cubic SrF2(110)/orthorhombic AlInN2(100) [wurtzite (11-20)] interface; r2SCAN+rVV10 with HSE06 band edges; valence offset (film less substrate): -4.47 eV; conduction offset (film less substrate): 2.08 eV
half-Heusler VFeSb(100)/tetragonal Cu2ZnSnSe4(100) interface; r2SCAN+rVV10 with HSE06 band edges; valence offset (film less substrate): -0.08 eV; conduction offset (film less substrate): 0.60 eV
trigonal SiO2(10-10)/α-CdP2(010) interface; r2SCAN+rVV10 with HSE06 band edges; valence offset (film less substrate): -3.68 eV; conduction offset (film less substrate): 2.07 eV
tetragonal AgInS2(110)/tetragonal BaTiO3(110) interface; r2SCAN+rVV10 with HSE06 band edges; valence offset (film less substrate): 1.79 eV; conduction offset (film less substrate): -0.0439 eV